compound & symmetry & case & method & remark & result \\
\hline
CaF2 (calcium fluoride) & Fm-3m & Y-H pair (Y(Ca)–H(i)) & HSE06 hybrid DFT & Y_Ca–H_i(+2) is lower with its parts further apart & trap level Et − Ev (2+/0) 5.39 eV; trap depth Ec − Et (2+/0) 4.06 eV \\
CaCu2S2 & P-3m1 & interstitial Cu (Cu(i)) & r2SCAN with HSE06 band edges & - & trap level Et − Ev (1+/0) 2.26 eV; trap depth Ec − Et (1+/0) 0.16 eV; trap level Et − Ev (0/1-) 2.40 eV; trap depth Ec − Et (0/1-) 0.02 eV \\
CaYCuTeSe2 & Cmcm & Zr substitutional on Y (ZrY) & HSE06 hybrid DFT & further charges may be stable & trap level Et − Ev (1+/0) 1.02 eV; trap depth Ec − Et (1+/0) 0.45 eV \\
Cu2HgSiTe3Se & Cm & Cr substitutional on Cu (CrCu) & HSE06 hybrid DFT & - & trap level Et − Ev (1+/0) 0.36 eV; trap depth Ec − Et (1+/0) 0.35 eV \\
K2NiF4-type Ba2ZrS4 & - & vanadium substitutional on Zr & HSE06 hybrid DFT & The perfect crystal gains by a distortion that a defect or a carrier set off in another calculation, so it is probably unstable at 0 K, and these numbers are for the undistorted form & trap level Et − Ev (1+/0) 0.21 eV; trap depth Ec − Et (1+/0) 1.15 eV; trap level Et − Ev (0/1-) 0.67 eV; trap depth Ec − Et (0/1-) 0.68 eV \\
BaGeF6 (barium hexafluorogermanate) & R-3m & As substitutional on Ge (AsGe) & DD-RSH-CAM & - & trap level Et − Ev (1+/1-) 8.79 eV; trap depth Ec − Et (1+/1-) 4.09 eV \\
LuTaO4 & I41/a & Ta on Lu's site & DD-RSH-CAM & further charges may be stable & trap level Et − Ev (2+/1+) 4.97 eV; trap depth Ec − Et (2+/1+) 2.26 eV; trap level Et − Ev (1+/0) 5.98 eV; trap depth Ec − Et (1+/0) 1.25 eV \\
Ca3AsN & Pnma & O substitutional on N (ON) & HSE06 hybrid DFT & further charges may be stable & trap level Et − Ev (1+/0) 1.70 eV; trap depth Ec − Et (1+/0) 0.00 eV \\
Ca2BiF & P21/c & F antisite on the Bi site (FBi) & r2SCAN+rVV10 with HSE06 band edges & further charges may be stable & trap level Et − Ev (2+/1+) 0.56 eV; trap depth Ec − Et (2+/1+) 1.00 eV; trap level Et − Ev (1+/0) 1.22 eV; trap depth Ec − Et (1+/0) 0.34 eV \\
sulvanite Cu3NbTe4 & - & interstitial Te (Te(i)) & HSE06 hybrid DFT & - & trap level Et − Ev (2+/1+) 0.09 eV; trap depth Ec − Et (2+/1+) 1.43 eV; trap level Et − Ev (1+/0) 0.55 eV; trap depth Ec − Et (1+/0) 0.97 eV; trap level Et − Ev (0/1-) 1.41 eV; trap depth Ec − Et (0/1-) 0.11 eV \\
orthorhombic silver sulphate & - & F substitutional on O (FO) & r2SCAN with HSE06 band edges & - & trap level Et − Ev (1+/1-) 1.74 eV; trap depth Ec − Et (1+/1-) 1.27 eV \\
monoclinic zirconium dioxide & P21/c & interstitial H atom (H(i)) & HSE06 hybrid DFT & - & trap level Et − Ev (1+/1-) 4.00 eV; trap depth Ec − Et (1+/1-) 1.20 eV \\
monoclinic hafnia & - & S-O pair (S(O)–O(i)) & HSE06 hybrid DFT & S_O–O_i(+2) has rearranged away from the named sites; S_O–O_i(0) has rearranged away from the named sites & trap level Et − Ev (2+/0) 2.92 eV; trap depth Ec − Et (2+/0) 2.77 eV \\
Y6MoO12 & R-3 & Nb substitutional on Mo (NbMo) & DD-RSH-CAM & - & trap level Et − Ev (1+/1-) 1.75 eV; trap depth Ec − Et (1+/1-) 3.39 eV \\
Sr2TeF2 & I4/mmm & interstitial Sr & r2SCAN with HSE06 band edges & further charges may be stable & trap level Et − Ev (2+/1+) 2.00 eV; trap depth Ec − Et (2+/1+) 1.12 eV; trap level Et − Ev (1+/0) 2.90 eV \\
Sn(SeO3)2 (tin(IV) selenite) & P21/c & O vacancy (VO), at (0.28, 0.16, 0.2) on a 4e lattice site & DD-RSH-CAM & further charges may be stable & trap level Et − Ev (2+/1+) 2.73 eV; trap depth Ec − Et (2+/1+) 4.02 eV; trap level Et − Ev (1+/0) 3.47 eV; trap depth Ec − Et (1+/0) 3.27 eV; trap level Et − Ev (0/2-) 5.03 eV; trap depth Ec − Et (0/2-) 1.71 eV \\
2H-tungsten diselenide & - & interstitial N atom (N(i)) & r2SCAN+rVV10 with HSE06 band edges & - & trap level Et − Ev (1+/0) 0.10 eV; trap depth Ec − Et (1+/0) 1.40 eV; trap level Et − Ev (0/1-) 0.65 eV; trap depth Ec − Et (0/1-) 0.85 eV \\
ZnIn2Te3Se & P1 & Se vacancy (VSe) & r2SCAN+rVV10 with HSE06 band edges & further charges may be stable & trap level Et − Ev (2+/0) 0.14 eV; trap depth Ec − Et (2+/0) 1.51 eV; trap level Et − Ev (0/2-) 1.44 eV; trap depth Ec − Et (0/2-) 0.20 eV \\
Y4Al2O9 (YAM) & P21/c & Mg substitutional on Al (MgAl), at (0.35, 0.68, 0.89) on a 4e lattice site & DD-RSH-CAM & - & trap level Et − Ev (1+/1-) 2.30 eV; trap depth Ec − Et (1+/1-) 5.40 eV \\
zincite (zinc oxide) & - & interstitial Zn (Zn(i)) & HSE06 hybrid DFT & further charges may be stable & trap level Et − Ev (2+/1+) 2.40 eV; trap depth Ec − Et (2+/1+) 0.13 eV; trap depth Ec − Et (1+/0) 0.03 eV \\
Ag2ZnSiSe4 & I-4 & Al substitutional on Zn (AlZn) & DD-RSH-CAM & - & trap level Et − Ev (1+/0) 2.44 eV; trap depth Ec − Et (1+/0) 0.02 eV \\
antiperovskite Sr3GeO & Pnma & Ge antisite on the O site (GeO) & r2SCAN+rVV10 with HSE06 band edges & further charges may be stable & trap level Et − Ev (1-/2-) 0.70 eV; trap depth Ec − Et (1-/2-) 0.04 eV \\
cristobalite-type BAsO4 & I-4 & Fe on As's site & HSE06 hybrid DFT & further charges may be stable & trap level Et − Ev (2-/4-) 6.33 eV; trap depth Ec − Et (2-/4-) 0.53 eV \\
Cd4SeS3 & R3m & Se vacancy & DD-RSH-CAM & further charges may be stable & trap level Et − Ev (2+/0) 1.26 eV; trap depth Ec − Et (2+/0) 0.97 eV \\
normal spinel magnesium aluminate & - & vanadium substitutional on Mg & HSE06 hybrid DFT & - & trap level Et − Ev (3+/2+) 1.32 eV; trap depth Ec − Et (3+/2+) 5.86 eV; trap level Et − Ev (2+/1+) 2.01 eV; trap depth Ec − Et (2+/1+) 5.16 eV; trap level Et − Ev (1+/0) 5.03 eV; trap depth Ec − Et (1+/0) 2.14 eV \\
Rb2Hg3S4 & Ibam & Ba substitutional on Rb (BaRb) & HSE06 hybrid DFT & - & trap level Et − Ev (1+/1-) 2.38 eV; trap depth Ec − Et (1+/1-) 0.35 eV \\
Sr6SeS5 & C2/m & interstitial S (S(i)) & HSE06 hybrid DFT & - & trap level Et − Ev (2+/1+) 0.00 eV; trap depth Ec − Et (2+/1+) 3.35 eV; trap level Et − Ev (1+/0) 0.19 eV; trap depth Ec − Et (1+/0) 3.16 eV; trap level Et − Ev (0/2-) 3.25 eV; trap depth Ec − Et (0/2-) 0.11 eV \\
CuAlTe2 (copper aluminum ditelluride) & I-42d & Al antisite on the Cu site (AlCu) & HSE06 hybrid DFT & further charges may be stable & trap level Et − Ev (2+/0) 1.11 eV; trap depth Ec − Et (2+/0) 1.16 eV; trap level Et − Ev (0/1-) 2.21 eV; trap depth Ec − Et (0/1-) 0.05 eV; trap level Et − Ev (1-/4-) 2.23 eV; trap depth Ec − Et (1-/4-) 0.03 eV \\
Ba3Ti2O7 & Fmm2 & Al substitutional on Ti (AlTi) & r2SCAN with HSE06 band edges & - & trap level Et − Ev (0/1-) 0.94 eV; trap depth Ec − Et (0/1-) 2.93 eV \\
IrSiS & P21/c & S vacancy (VS) & HSE06 hybrid DFT & - & trap level Et − Ev (1-/2-) 1.42 eV; trap depth Ec − Et (1-/2-) 0.39 eV \\
SrCa8As6 & R-3 & Li substitutional on Ca (LiCa), frac. coords [0.0, 0.34, 0.78], Wyckoff symbol 18f & r2SCAN+rVV10 with HSE06 band edges & - & trap level Et − Ev (0/1-) 0.04 eV; trap depth Ec − Et (0/1-) 2.01 eV \\
hafnon (hafnium silicate) & - & interstitial As atom (As(i)) & r2SCAN with HSE06 band edges & further charges may be stable & trap level Et − Ev (0/1-) 4.19 eV; trap depth Ec − Et (0/1-) 3.06 eV; trap level Et − Ev (1-/3-) 5.00 eV; trap depth Ec − Et (1-/3-) 2.24 eV \\